DFT results

## Mg2HgI4 (space group R-3m)
DFT-LDA results
conventional cell volume (hexagonal axes, 21 atoms): 675.1 Å³

## ZrTi3Se8 (space group P-4m2)
GGA-PBEsol results
cell volume V: 269.3 Å³
number of formula units Z: 1
volume per atom: 22.44 Å³

## InTaO4 (space group C2/m)
GGA-PBEsol results
cell volume V: 341.4 Å³
number of atoms in the cell: 24

## PtRh5Al6 (space group Cmmm)
r²SCAN results
cell volume V (24 atoms): 321.9 Å³
volume per atom: 13.41 Å³

## rhombohedral Ca$_{6}$Cu$_{2}$Se$_{9}$Sn$_{2}$ (space group R$\bar{3}$m, #166)
r²SCAN results
cell volume (hexagonal axes, Z = 3): 1412 Å³

## monoclinic Bi$_{4}$Sb$_{3}$Te (space group Pm, #6)
r2SCAN+rVV10 results
unit cell volume (8 atoms): 261.8 Å³

## SrSiB2O6 (space group P1)
r²SCAN results
volume of the unit cell (Z = 1): 103.4 Å³
volume per atom: 10.34 Å³

## orthorhombic C$_{3}$Hf$_{2}$Zr (space group Cmmm, #65)
SevenNet-l3i5 (machine-learned potential) results
cell volume V: 306.6 Å³
number of formula units Z: 4
volume per atom: 12.78 Å³

## tetragonal SeZn (space group P4$_{2}$/mnm, #136)
PET-MAD-S 1.6 (machine-learned potential) results
cell volume (8 atoms): 191.2 Å³
volume per atom: 23.90 Å³

## tetragonal MnRbSb (space group P4/nmm, #129)
rev-vdW-DF2 results
unit cell volume (6 atoms): 180.8 Å³

## trigonal Ag$_{7}$Cu$_{2}$ (space group P$\bar{3}$m1, #164)
r²SCAN results
cell volume V (9 atoms): 144.8 Å³
volume per atom: 16.09 Å³

## trigonal AuC$_{2}$Ta$_{3}$ (space group P$\bar{3}$m1, #164)
r²SCAN results
unit cell volume (Z = 4): 326.4 Å³

## K3PO3S (space group P21/m)
r²SCAN results
unit cell volume (Z = 2): 307.8 Å³

## L12 NbZn$_{3}$
GGA-PBEsol results
unit cell volume: 58.28 Å³
number of formula units Z: 1

## tetragonal CoRuSi$_{6}$Ti (space group I4mm, #107)
GGA-PBE results
cell volume V: 268.1 Å³
number of formula units Z: 2
volume per atom: 14.89 Å³

## tetragonal bilayer Ruddlesden–Popper La$_{3}$Ni$_{2}$O$_{7}$
r2SCAN+rVV10 results
cell volume V (Z = 2): 296.0 Å³